Simulation summary

When ScMgTiB6 (P6mm) is calculated with linear response in r2SCAN, the electron-phonon coupling λ is 0.25.
When Ru4Rh5 (R-3m) (spin-orbit: if heavy) is calculated with linear response in r2SCAN, the electron-phonon coupling λ is 0.45.
We ran linear response in r2SCAN on antiperovskite La$_3$InO (spin-orbit: if heavy) and found that its electron-phonon coupling λ is 0.33.
When Zr$_4$Zn$_2$O (C2/m) is calculated with linear response in r2SCAN, the electron-phonon coupling λ is 0.81.